{"compound": "triclinic AgCoF₃", "space_group": "P1̄, No. 2", "method": "r2SCAN+U", "ΔH_f [eV atom⁻¹]": -1.85}
{"compound": "BaMnBi2O8", "space_group": "C2/m", "method": "DFT (r2SCAN)", "ΔH_f [eV atom⁻¹]": -1.45}
{"compound": "orthorhombic SrPb₃Ti₄O₁₂", "space_group": "Amm2, No. 38", "method": "optB88-vdW", "remark": "doubtful: it includes the strain energy of another functional's geometry", "ΔH_f [eV atom⁻¹]": -2.98}
{"compound": "cubic Be₄GeAs₄", "space_group": "P4̄3m, No. 215", "method": "DFT (r2SCAN)", "ΔH_f [eV atom⁻¹]": -0.06}
{"compound": "hexagonal CeAuSi", "space_group": "P6̄m2, No. 187", "method": "DFT (r2SCAN)", "ΔH_f [eV atom⁻¹]": -0.86}
{"compound": "triclinic C₅H₇BrO₂Pd", "space_group": "P1̄, No. 2", "method": "r2SCAN+rVV10", "ΔH_f [eV atom⁻¹]": -0.30}
{"compound": "tetragonal YCo₂Ge₂", "space_group": "I4/mmm, No. 139", "method": "DFT (r2SCAN)", "ΔH_f [eV atom⁻¹]": -0.56}
{"compound": "monoclinic CoNi₃Rh", "space_group": "C2/c, No. 15", "method": "DFT (r2SCAN)", "ΔH_f [eV atom⁻¹]": 0.00}
{"compound": "triclinic MgP₄O₆Cl₁₀", "space_group": "P1̄, No. 2", "method": "r2SCAN+rVV10", "ΔH_f [eV atom⁻¹]": -1.65}
{"compound": "monoclinic K₃Na₂LiPoO₆", "space_group": "Cc, No. 9", "method": "DFT (r2SCAN)", "ΔH_f [eV atom⁻¹]": -1.53}
{"compound": "monoclinic Cs₂NbTeS₂", "space_group": "C2/m, No. 12", "method": "r2SCAN+rVV10", "ΔH_f [eV atom⁻¹]": -1.30}
{"compound": "BeThO3", "space_group": "Pm-3m", "method": "hybrid DFT (HSE06)", "ΔH_f [eV atom⁻¹]": -3.16}